DFT results

[DFT-r2SCAN] RbCo2As2 [I4/mmm]: cell volume V (10 atoms) = 202.4 Å³
[HSE06+D3] BBrH5N [Cmc21, orthorhombic]: volume of the conventional unit cell (Z = 4) = 352.2 Å³
[SevenNet-0 (machine-learned potential)] HfTaMo2 [Fm-3m]: cell volume V (16 atoms) = 282.6 Å³, volume per atom = 17.66 Å³
[DFT-PBEsol] CdGePBi [I212121]: unit cell volume = 437.9 Å³, number of atoms in the cell = 16, volume per atom = 27.37 Å³